Calculated properties

compound  symmetry  case  theory  result
ScRuH  Pmma, No. 51  99Ru Mössbauer effect  r²SCAN  Ru isomer shift relative to Ru metal -0.26 mm/s; Ru quadrupole coupling constant -0.15 mm/s; EFG tensor eigenvalue V<sub>zz</sub> for Ru -1.88 ×10²¹ V/m²; EFG asymmetry parameter η at the Ru site 0.67
LaRuAl<sub>4</sub>Si<sub>2</sub>  P4/mmm, No. 123  99Ru Mössbauer effect  r²SCAN  Ru isomer shift relative to Ru metal -0.11 mm/s; Ru quadrupole coupling constant -0.12 mm/s; EFG tensor eigenvalue V<sub>zz</sub> for Ru -1.55 ×10²¹ V/m²; EFG asymmetry parameter η at the Ru site 0.00
Ba6PtRu2O12Cl2  P-3m1  99Ru Mössbauer spectrum  r²SCAN  Ru isomer shift relative to Ru metal 0.05 mm/s; Ru quadrupole coupling constant 0.01 mm/s; EFG tensor eigenvalue V<sub>zz</sub> for Ru 0.105 ×10²¹ V/m²; EFG asymmetry parameter η at the Ru site 0.99
BaMnRuO6  P312  99Ru Mössbauer spectrum  r²SCAN  Ru isomer shift relative to Ru metal 0.28 mm/s; Ru quadrupole coupling constant -0.72 mm/s; EFG tensor eigenvalue V<sub>zz</sub> for Ru -9.27 ×10²¹ V/m²; EFG asymmetry parameter η at the Ru site 0.22
PuRuAsH<sub>2</sub>  Cmcm, No. 63  99Ru Mössbauer effect  r²SCAN  Ru isomer shift relative to Ru metal -0.53 mm/s; Ru quadrupole coupling constant 0.76 mm/s; EFG tensor eigenvalue V<sub>zz</sub> for Ru 9.75 ×10²¹ V/m²; EFG asymmetry parameter η at the Ru site 0.97
LaCoRuO<sub>6</sub>  P312, No. 149  99Ru Mössbauer effect  r²SCAN  Ru isomer shift relative to Ru metal 0.21 mm/s; Ru quadrupole coupling constant 0.06 mm/s; EFG tensor eigenvalue V<sub>zz</sub> for Ru 0.83 ×10²¹ V/m²; EFG asymmetry parameter η at the Ru site 0.00
LaRuSn<sub>3</sub>  I4mm, No. 107  99Ru Mössbauer effect  r²SCAN  Ru isomer shift relative to Ru metal -0.50 mm/s; Ru quadrupole coupling constant -0.09 mm/s; EFG tensor eigenvalue V<sub>zz</sub> for Ru -1.14 ×10²¹ V/m²; EFG asymmetry parameter η at the Ru site 0.00
YRuSi<sub>2</sub>  P2<sub>1</sub>/m, No. 11  99Ru Mössbauer effect  r²SCAN  Ru isomer shift relative to Ru metal -0.23 mm/s; Ru quadrupole coupling constant -0.27 mm/s; EFG tensor eigenvalue V<sub>zz</sub> for Ru -3.49 ×10²¹ V/m²; EFG asymmetry parameter η at the Ru site 0.54
PuRu2SiC  Cmcm  99Ru Mössbauer spectrum  r²SCAN  Ru isomer shift relative to Ru metal -0.10 mm/s; Ru quadrupole coupling constant -0.48 mm/s; EFG tensor eigenvalue V<sub>zz</sub> for Ru -6.18 ×10²¹ V/m²
Hf2Co3Ru  R-3m  99Ru Mössbauer spectrum  r²SCAN  Ru isomer shift relative to Ru metal 0.19 mm/s; Ru quadrupole coupling constant -0.60 mm/s; EFG tensor eigenvalue V<sub>zz</sub> for Ru -7.74 ×10²¹ V/m²; EFG asymmetry parameter η at the Ru site 0.00